Simulation summary

formula & symmetry & method & fall of the electrons' velocity between the field of its maximum and twice that field [%] & maximum drift velocity of electrons [10⁷ cm/s] & field at which electrons reach 90% of their maximum velocity [kV/cm] & electron mobility along the field by Monte Carlo [cm²/(V s)] & field at the electrons' peak velocity [kV/cm] & mean energy of electrons at 20 kV/cm [eV] \\
\hline
Hg2GeSe4 & I-4 & ensemble Monte Carlo (on r²SCAN's valleys corrected by HSE06) & 27 & 1.43 & 13 & 990 & 17 & 0.424 \\